DFT results

Crystal & Symmetry & Method & Volume of the unit cell [Å³] & Number of formula units Z \\
\hline
tetragonal Ca$_2$CdZnSe$_4$ & P4/mmm, #123 & SevenNet-l3i5 (machine-learned potential) & 195.5 & 1 \\